Calculated properties

| Formula | Symmetry | Case | Theory | Remark | Result | measured |
|---|---|---|---|---|---|---|
| Cu2GaAlTe4 | I-4 | Co on Cu's site, site 2c at 0 0.5 0.25 | r2SCAN+rVV10 with HSE06 band edges | - | (+/0) thermodynamic transition level above the valence band edge 0.49 eV; donor ionization energy (+/0) 1.10 eV | - |
| triclinic Rb2Co(H2P2O7)2·2H2O | P-1 | - | r2SCAN+U | - | magnitude of the Co quadrupole coupling constant 92.8 MHz; highest Co NQR frequency 18.1 MHz | - |
| tetragonal Cu2MgSiS4 | I-42m | hydrogen interstitial (H_i) | HSE06 hybrid DFT | - | (+/-) thermodynamic transition level above the valence band edge 1.27 eV; (+/-) thermodynamic transition level below the conduction band edge 1.71 eV | - |
| triclinic Cu6MgOF11 | P1 | - | r2SCAN+U | - | minimum Cu–F interatomic distance 1.87 angstrom; minimum Mg–F interatomic distance 1.89 angstrom; minimum Cu–O interatomic distance 1.91 angstrom | - |
| Li4(BH4)(NH2)3 | I213 | holes | r2SCAN with spin–orbit coupling | The holes are so heavy that they may hop rather than move in bands, which the calculation assumes | absolute Seebeck coefficient S(T = 600 K) at doping level N = 1e+18 cm⁻³ 826 uV/K; absolute Seebeck coefficient S(T = 600 K) at doping level N = 1e+19 cm⁻³ 628 uV/K; absolute Seebeck coefficient S(T = 600 K) at doping level N = 1e+20 cm⁻³ 430 uV/K; absolute Seebeck coefficient S(T = 600 K) at doping level N = 1e+21 cm⁻³ 234 uV/K | - |
| hexagonal La3ZnAlS7 | P63 | aluminum-on-zinc antisite defect (Al_Zn), in the growth limit that most favours this defect | r2SCAN with HSE06 band edges | - | defect formation energy ΔHD,q (q = +1, EF = EV) -1.41 eV; defect formation energy ΔHD,q (q = 0, EF = EV) 0.84 eV; defect formation energy ΔHD,q (q = -1, EF = EV) 3.45 eV | - |
| SrFePdP | P4/nmm | - | r2SCAN meta-GGA | - | resistivity–mean free path product along the worst axis 95.4 ×10⁻¹⁶ Ω m² | - |
| C12H12N2O3S | P-1 | - | r2SCAN+rVV10 | - | E above hull 322 meV atom⁻¹; E_coh per atom 4.84 eV per atom; ρ 1.54 g cm⁻³ | - |
| K3Cd2SbO6 | C2/m | Sb vacancy | DD-RSH-CAM | - | (4-/5-) thermodynamic transition level above the valence band edge 4.52 eV | - |
| trigonal CaPdIrO6 | P-31c | - | HSE06 hybrid DFT | - | calculated minimum direct band gap 2.02 eV | - |
| rhombohedral CaIrF6 | R-3 | - | r2SCAN meta-GGA | - | calculated minimum direct band gap 0.59 eV | - |
| tetragonal V2MnFe | P4/mmm | - | r2SCAN meta-GGA | - | ε″ (interband, 0.5 eV) 40; ε″ (interband, 0.75 eV) 46; ε″ (interband, 1 eV) 28; ε″ (interband, 1.25 eV) 21; ε″ (interband, 1.5 eV) 19; ε″ (interband, 2 eV) 18 | - |
| HgBeSe2 | I-42d | holes | HSE06 with spin–orbit coupling | - | (PF/τ)_max (300 K, abs(S) ≥ 100 μV/K) 7.4 ×10¹⁰ W/(m K² s) | - |
| cubic Y2O3 | Ia-3 | vacancy of O next to a vacancy of Y | r2SCAN meta-GGA | at or just beyond a band edge in HSE06 | (3-/4-) thermodynamic transition level above the valence band edge 5.10 eV | - |
| LaInS2 | R-3m | at 1 GPa | MS2 | - | hole effective mass (harmonic mean over directions) 0.383 m_e | - |
| tetragonal Au2ScAsSe4 | I-4 | - | PET-OMat-S (machine-learned potential) | without LO-TO splitting | top zone-centre optical mode 248 cm-1 | - |
| orthorhombic CsCuZrSeS2 | Cmcm | - | r2SCAN+rVV10 shifted to the HSE06 gap | - | long-wavelength refractive index 2.68; clamped-ion dielectric permittivity ε(∞) 7.19; index of refraction at 589 nm 3.11; Δn (long-wavelength limit) 0.514; birefringence at 589 nm 0.963; photon energy at which the direct absorption coefficient reaches 1 μm⁻¹ 1.24 eV | - |
| monoclinic MnInTiTe3 | P21/m | - | r2SCAN+rVV10 | - | effective electron mass in the a direction 0.49 m_e; electron effective mass along the b axis 5.1 m_e; electron effective mass perpendicular to the ab plane 8.7 m_e | - |
| orthorhombic U2CoC2H | Immm | - | r2SCAN meta-GGA | - | normalized first moment of the occupied C 2p projected density of states about EF -2.66 eV; hydrogen 1s occupation number per atom 1.0; normalized first moment of the occupied H 1s projected density of states about EF -6.43 eV | - |
| monoclinic Y6RhS5 | C2/m | - | r2SCAN meta-GGA | - | formation energy per atom -2.03 eV per atom | - |
| trigonal Sr2CaSe3 | P-3m1 | - | r2SCAN+rVV10 | - | calculated electronic band gap 2.52 eV | - |
| orthorhombic Sr3AlP3 | Cmce | phosphorus self-interstitial (P_i) | HSE06 hybrid DFT | further charges may be stable | (3+/+) thermodynamic transition level above the valence band edge 0.44 eV; (3+/+) thermodynamic transition level below the conduction band edge 1.35 eV; (+/0) thermodynamic transition level above the valence band edge 0.76 eV; donor ionization energy (+/0) 1.03 eV | - |
| monoclinic Rb2Na3LiH6 | C2 | - | r2SCAN meta-GGA | - | average bond length from Na to its 5 closest atoms 2.302 angstrom; average bond length from Li to its 5 closest atoms 2.141 angstrom | - |
| rhombohedral TlTbS2 | R-3m | - | r2SCAN+rVV10 shifted to the HSE06 gap | 4f levels left out | calculated excess of the optical onset over the energy gap 1.09 eV; photon energy at which the direct absorption coefficient reaches 10 μm⁻¹ 3.73 eV; direct absorption coefficient at 589 nm 0.00 per μm; limiting efficiency of a 0.5-micrometre-thick solar cell based on the direct absorption spectrum 1.7 % | - |
| rhombohedral Ga4B3N6Sb | R3m | - | PET-OMat-S (machine-learned potential) | - | average volume per atom 10.9 Å^3/atom | - |
| P6422 TaSi2(0001) on Fm-3m TmN(100) | - | - | r2SCAN+rVV10 | - | shortest interatomic distance across the interface 1.86 angstrom; interface dipole 1.40 eV | - |
| TaRhIrCu | F-43m | - | r2SCAN meta-GGA | - | calculated band gap including spin-orbit coupling 0.00 eV | - |
| trigonal ZrPd2O6 | P-31m | - | r2SCAN meta-GGA | - | bulk elastic modulus 217 GPa | - |
| IrSb3 | Im-3 | -2.4% biaxial strain in the (111) plane | r2SCAN meta-GGA | - | softest optical mode frequency at q = 0 (negative if unstable) 84.69 cm-1; mean κ_lat (T = 300 K) 19.65 W m-1 K-1; lattice thermal conductivity κ⊥ (normal to c) at 300 K 19.90 W m-1 K-1; lattice contribution to the c-axis thermal conductivity at 300 K 19.15 W m-1 K-1; average κL at 300 K (isotopically pure) 19.85 W m-1 K-1 | unstrained IrSb3 (skutterudite, Im-3): thermal conductivity = 16 W/(m K) (298 K, lattice part), thermal conductivity = 16 W/(m K) (approximate), thermal conductivity = 9 W/(m K) (300 K) |
| monoclinic Ca3HfZr2N6 | C2/m | calcium-on-zirconium antisite defect (Ca_Zr), in the growth limit that most favours this defect | r2SCAN with HSE06 band edges | further charges may be stable | defect formation energy ΔHD,q (q = 0, EF = EV) 2.75 eV; defect formation energy ΔHD,q (q = -1, EF = EV) 2.76 eV; defect formation energy ΔHD,q (q = -2, EF = EV) 2.76 eV | - |
| trigonal RbLiGeF6 | P312 | - | r2SCAN meta-GGA | - | formation energy per atom -2.97 eV per atom | - |
| BeCu on F-terminated diamond(001) | - | - | r2SCAN meta-GGA | - | specific interfacial energy -2.39 J/m² | - |